DFT results

| Compound | Space group | Functional | Remark | Result |
|---|---|---|---|---|
| rhombohedral TlBiSe2 | #160 | optB88-vdW | - | cell volume V (hexagonal axes, 12 atoms) 374.9 Å³; volume per atom 31.24 Å³ |
| CaAg2Si2 | I4/mmm | r²SCAN | - | volume of the unit cell 190.4 Å³; number of atoms in the cell 10 |
| rhombohedral CsK2Cu3As2 | #166 | LDA | - | volume of the unit cell (hexagonal axes, 24 atoms) 569.6 Å³ |
| Sc2ZrCo | Cmcm | r²SCAN | - | unit cell volume (16 atoms) 322.1 Å³ |
| tetragonal HfNb2N | #129 | HSE06 | - | unit-cell volume (Z = 2) 120.1 Å³ |
| orthorhombic RbAgO2 | #63 | r²SCANh | - | unit cell volume (16 atoms) 336.0 Å³; volume per atom 21.00 Å³ |
| monoclinic SnPb2O6 | #12 | PBEsol | - | volume of the unit cell (Z = 2) 231.1 Å³ |
| tetragonal FePt3 | #123 | OFR2 | - | unit cell volume 57.62 Å³; number of formula units Z 1; volume per atom 14.41 Å³ |
| tetragonal CoNi5Ti | #107 | EAM (force field) | - | conventional cell volume (Z = 2) 165.0 Å³ |
| tetragonal Sr5MgIn4 | #123 | r²SCAN | - | volume of the conventional unit cell 340.4 Å³; number of formula units Z 1 |
| ScB2C2 | Pbcn | r²SCAN | - | cell volume (20 atoms) 197.2 Å³ |
| orthorhombic Cu2HgSnSe2S2 | #42 | r²SCAN | - | cell volume (Z = 4) 735.4 Å³ |
| monoclinic SnWO4 | #13 | HSE06 | - | unit-cell volume 193.9 Å³; number of atoms in the cell 12 |
| cubic CaTiO3 | - | PET-OMat-S+D3(BJ) (machine-learned potential) | - | conventional cell volume (Z = 1) 57.61 Å³; volume per atom 11.52 Å³ |
| SnGeSe2 | Cm | MACE-MPA-0 (machine-learned potential) | doubtful | volume of the conventional unit cell 200.2 Å³; number of formula units Z 2 |
| KH2BrCl2 | Imm2 | r²SCAN+rVV10 | - | unit cell volume 286.3 Å³; number of atoms in the cell 12 |